{"compound": "CuPt-type InAlP2", "method": "HSEsol", "unit cell volume (hexagonal axes) [Å³]": 270.4, "number of formula units Z": 3}
{"compound": "CuPt-ordered Ga2PAs", "space_group": "R3m", "method": "PBEsol", "unit cell volume (hexagonal axes) [Å³]": 256.2, "number of formula units Z": 3}
{"compound": "BaHfIrAl", "space_group": "F-43m", "method": "PET-MAD-S 1.6 (machine-learned potential)", "unit cell volume (Z = 4) [Å³]": 324.4}
{"compound": "SrCuPt", "space_group": "Imma, orthorhombic", "method": "PBEsol", "unit cell volume (12 atoms) [Å³]": 223.3}
{"compound": "Sc3Zn", "space_group": "I4/mmm, tetragonal", "method": "HSE06", "remark": "doubtful: it relaxed to a cell whose proportions differ from the given one's by over 8%", "unit cell volume (Z = 2) [Å³]": 176.4, "volume per atom [Å³]": 22.06}
{"compound": "Cs2Rb3Sc5O10", "space_group": "C2/m", "method": "r²SCAN+rVV10", "unit cell volume (40 atoms) [Å³]": 603.2}
{"compound": "Sc5GaP6", "space_group": "P4/mmm, tetragonal", "method": "PBEsol", "unit cell volume [Å³]": 216.5, "number of atoms in the cell": 12}
{"compound": "Ba2MnTl2O6", "space_group": "I4/mmm, tetragonal", "method": "PBE+U", "unit cell volume (Z = 2) [Å³]": 364.1}
{"compound": "K3SiBr7", "space_group": "P4/mbm, tetragonal", "method": "r2SCAN", "unit cell volume (22 atoms) [Å³]": 721.2}
{"compound": "PdAl35N36", "space_group": "P3m1, trigonal", "method": "r2SCAN", "unit cell volume (72 atoms) [Å³]": 756.7}
{"compound": "Ba2HfPbO6", "space_group": "P4/mmm, tetragonal", "method": "PBE", "unit cell volume (10 atoms) [Å³]": 155.5}
{"compound": "CaMgAgEu", "space_group": "F-43m, cubic", "method": "HSE06", "remark": "not the ground state", "unit cell volume [Å³]": 489.2, "number of atoms in the cell": 16}
{"compound": "MoAg", "space_group": "R-3m, rhombohedral", "method": "PW91", "unit cell volume (hexagonal axes, Z = 3) [Å³]": 99.31}
{"compound": "Cs2CaF4", "space_group": "I4/mmm", "method": "r2SCAN", "unit cell volume [Å³]": 299.9, "number of atoms in the cell": 14}
{"compound": "Ba2ZnTeO6", "space_group": "Fm-3m, cubic", "method": "r²SCAN0", "unit cell volume [Å³]": 530.8, "number of formula units Z": 4}
{"compound": "Ir2ZnGa", "space_group": "P4/mmm, tetragonal", "method": "mBEEF", "unit cell volume [Å³]": 53.20, "number of formula units Z": 1}